GGA-PBEsol run on TiMoN (C2) finished: unit-cell volume (24 atoms) = 283.1 Å³, volume per atom = 11.80 Å³
r²SCAN run on La₂RuOsGe₂ (P-4m2) finished: unit-cell volume = 133.7 Å³, number of atoms in the cell = 6, volume per atom = 22.28 Å³
SOGGA run on CaAu4As2 (R-3m) finished: unit-cell volume (hexagonal axes) = 396.8 Å³, number of formula units Z = 3
r²SCAN run on In₅Ga₂Sb₃As₄ (R3m) finished: unit-cell volume (hexagonal axes) = 1244 Å³, number of formula units Z = 3
GGA-PBEsol run on Mg2Pd3Zn (P4/mmm) finished: unit-cell volume (6 atoms) = 89.40 Å³
SevenNet-l3i5 (machine-learned potential) run on zinc-blende AlAs (F-43m) finished: unit-cell volume = 188.6 Å³, number of formula units Z = 4
PET-OMAD-S (machine-learned potential) run on zirconium monotelluride (Fm-3m) finished: unit-cell volume (Z = 4) = 194.2 Å³
r²SCAN+rVV10 run on Sc₅Te₄Se₄ (P-1) finished: unit-cell volume = 1060 Å³, number of formula units Z = 3
r²SCAN run on TiTaB2 (Cmcm) finished: unit-cell volume = 173.4 Å³, number of atoms in the cell = 16, volume per atom = 10.84 Å³
GGA-PBEsol run on Sr₂RuNbO₆ (P4/mmm) finished: unit-cell volume = 125.0 Å³, number of atoms in the cell = 10
GGA-PBEsol run on VCrB2 (Pm) finished: unit-cell volume = 33.94 Å³, number of atoms in the cell = 4
SevenNet-l3i5 (machine-learned potential) run on ZrMoPd₆ (Pmm2) finished: unit-cell volume (Z = 1) = 128.1 Å³, volume per atom = 16.01 Å³
r²SCAN run on Ni3Pd2Ag (P-1) finished: unit-cell volume = 318.7 Å³, number of formula units Z = 4, volume per atom = 13.28 Å³
r²SCAN run on Pd₅H₄ (I4/m) finished: unit-cell volume (18 atoms) = 169.7 Å³, volume per atom = 9.430 Å³
r²SCAN run on PtPdHgIn (Pmmm) finished: unit-cell volume = 70.51 Å³, number of formula units Z = 1, volume per atom = 17.63 Å³
GGA-PBEsol run on CuSiSb₂ (P4/mmm) finished: unit-cell volume = 77.93 Å³, number of atoms in the cell = 4